Simulation summary

A neutral Te vacancy in Cs2TeCl4I2 (space group I4/mmm) (36-atom cell) was studied in DFT (PBEsol), where its computed gap between filled and empty levels equals 0.257 eV.
Within DFT (PBEsol), monoclinic ordered In$_{0.125}$Ga$_{0.875}$P$_{0.125}$Sb$_{0.875}$ (space group Cm) (remark: doubtful: it relaxed to a cell whose proportions differ from the given one's by over 8%) is found to have a computed gap between filled and empty levels of 0.000 eV.
A S dopant on a P site (SP) in trigonal ordered In$_{0.25}$Ga$_{0.75}$P$_{0.25}$As$_{0.75}$ (space group P3m1) (sublattice concentration 1/4) was studied in PBEsol+D3, where its computed gap between filled and empty levels equals 0.000 eV.
A neutral In-on-Ga antisite (site 1 of 4) in InGa4NAs4 (space group Cm) (30-atom cell) was studied in AM05, where its computed gap between filled and empty levels equals 0.000 eV.
A neutral Pb interstitial in Pb8S7Se (space group Cmmm) (32-atom cell) was studied in hybrid DFT (HSE06), where its computed gap between filled and empty levels equals 0.082 eV.
Ca substituting for Ru in RuAl2 (space group Fddd) (1 in 8) was studied in N12-SX, where its computed gap between filled and empty levels equals 0.000 eV and its largest spin moment on one atom equals 0.000 μB.
A Sb dopant on a Te site (SbTe) (site 2 of 3) in trigonal ordered Cd$_{0.5}$Zn$_{0.5}$Se$_{0.25}$Te$_{0.75}$ (space group P3m1) (sublattice concentration 1/12) was studied in DFT (PBEsol) (remark: doubtful: the moment doesn't fit the electron count, so bands are partly filled on this k-mesh), where its computed gap between filled and empty levels equals 0.000 eV.
Within r2SCAN50, a neutral P antisite on the Ga site (PGa) in monoclinic ordered Ga$_{0.5}$Al$_{0.5}$P (space group P2$_1$/m) (32-atom supercell) is found to have a computed gap between filled and empty levels of 1.877 eV.